1. Ag2ZnSiO4 in #7, uniaxial strain ε = -0.5% along [001]: DFT (r2SCAN) lowest q = 0 optical phonon frequency ν_opt (minus sign if imaginary) 39.44 cm-1
2. CuRuO4 in #14: hybrid DFT (HSE06) magnitude of the largest Ru magnetic moment within atomic spheres 1.44 Bohr magnetons, magnitude of the largest Cu magnetic moment within atomic spheres 1.07 Bohr magnetons, magnitude of the largest O magnetic moment within atomic spheres 0.21 Bohr magnetons
3. Sn2Si6C7Ge in R3m: PET-OMAD-S (machine-learned potential) B_0 162 GPa
4. Ba2CoRuO6 in C2/m: r2SCAN+U largest phonon frequency in the Brillouin zone 714 cm-1, arithmetic mean of the phonon frequencies 317 cm-1, Debye temperature from the mean lattice vibrational frequency 608 K, largest gap in the phonon spectrum 0 cm-1, zero-point energy 59.0 meV atom⁻¹, specific heat at constant volume at 298 K 0.376 J g⁻¹ K⁻¹
5. Sc3In7 in C2/m: DFT (r2SCAN) C46 -3.8 GPa
6. CoVS2 in #62: DFT (r2SCAN) principal EFG component V_zz at the Co site 5.41 ×10²¹ V/m², EFG asymmetry parameter η at the Co site 0.90, magnitude of the Co quadrupole coupling constant 55.0 MHz, highest Co NQR frequency 10.8 MHz, principal EFG component V_zz at the V site 2.02 ×10²¹ V/m², EFG asymmetry parameter η at the V site 0.85
7. GdIn in #47: DFT (r2SCAN) ε_1 at 633 nm 2.9, optical dielectric constant (imaginary part, 633 nm) 19
8. Sr5Ti2N6 in #15, lanthanum substitutional on strontium (LaSr), Wyckoff site 8f, x = 0.16, y = 0.38, z = 0.72, optimal growth conditions for forming this defect: r2SCAN with HSE06 band edges (remark: further charges may be stable) defect formation energy of the +1 charge state for E_F at the valence band edge -1.48 eV, defect formation energy of the 0 charge state for E_F at the valence band edge 0.75 eV
9. Mg2SnS4 in Pnma, S vacancy, site 8d at 0.17 0.5 0.24: r2SCAN with HSE06 band edges (remark: further charges may be stable) ZPL position for electron capture by a center of charge +2 2.13 eV, lattice relaxation energy for electron capture by the +2 charge state 1.35 eV, average phonon energy ⟨ħω⟩ for electron trapping at a defect of charge +2 20 meV, configuration-coordinate crossing-point barrier for electron capture by the +2 charge state 0.11 eV, emission peak energy for radiative electron capture in charge state +2 0.78 eV, emission bandwidth at 300 K for electron capture by a center of charge +2 0.64 eV
10. CuGaSeS (11-1) in #9, Cu termination above S and Cu, from the bulk band edges: DFT (r2SCAN) surface ionisation energy 5.07 eV
11. Cs3SO4H in #215: TASK average electron effective mass 0.61 m₀
12. Bi3NbO7 in #20: DFT (r2SCAN) E above hull 17 meV atom⁻¹, cohesive energy (E_coh) 4.84 eV/atom, volumetric mass density 8.44 g cm⁻³, heat of formation with spin-orbit effects included -1.695 eV/atom
13. C7H12NO5P in P-1: hybrid DFT (HSE06) calculated VBM–CBM gap 4.95 eV
14. ZrPdNiGa in F-43m: SevenNet-0 (machine-learned potential) mean atomic volume 15.7 Å3/atom
15. SmCuSn in P63mc: DFT (r2SCAN) C11 158 GPa, C12 57.0 GPa, C13 51.0 GPa, C33 109 GPa, C44 66.6 GPa
16. rutile HfO2, aluminum substitutional on hafnium (AlHf): r2SCAN with HSE06 band edges transition level ε(0/−) measured from the VBM 0.92 eV, transition level ε(0/−) measured down from the CBM 4.71 eV
17. KCo2S2 in #139: DFT (r2SCAN) number of 3p electrons per potassium atom in filled states 6.0, occupied K 3p band centre relative to E_F -14.63 eV, number of 3d electrons per cobalt atom in filled states 7.6, occupied Co 3d band centre relative to E_F -2.60 eV, number of 3p electrons per sulfur atom in filled states 5.0, occupied S 3p band centre relative to E_F -4.13 eV
18. ZnB3O4(OH)3 (010) in #14, B termination above OH: DFT (r2SCAN) Δz of surface B (positive away from the slab center) -0.51 Å
19. MgCrC2O6 in #12: r2SCAN+U+rVV10 (remark: the magnetic order is undecided) magnetic moment 0.00 μB/atom
20. KSiAsTe in #14: DFT (r2SCAN) volumetric mass density 3.41 g cm⁻³, formation energy ΔE_cp relative to the most competing phases 95 meV atom⁻¹, cohesive energy (E_coh) 3.20 eV/atom
21. Li2MgF4 in #166: rev-vdW-DF2 volumetric mass density 2.63 g cm⁻³, formation energy ΔE_cp relative to the most competing phases 75 meV atom⁻¹
22. MgPd3Au3 in #176: DFT (r2SCAN) intensity reflection coefficient at 450 nm 54 %, intensity reflection coefficient at 550 nm 59 %, intensity reflection coefficient at 633 nm 62 %, intensity reflection coefficient at 650 nm 63 %
23. RbSr4(BO3)3 in Ama2: DFT (r2SCAN) G-modulus 45.2 GPa, Young's modulus (Y) 115 GPa, Poisson ratio 0.27, volumetric mass density 4.41 g cm⁻³, modulus of hydrostatic compression 83.8 GPa, universal anisotropy factor A_U 0.15
24. SrHfO3 in #63, free holes: HSE06 with spin–orbit coupling largest ratio of power factor to scattering time at 300 K 19 ×10¹⁰ W/(m K² s), largest ratio of power factor to scattering time at 600 K 44 ×10¹⁰ W/(m K² s), largest ratio of power factor to scattering time at 900 K 54 ×10¹⁰ W/(m K² s)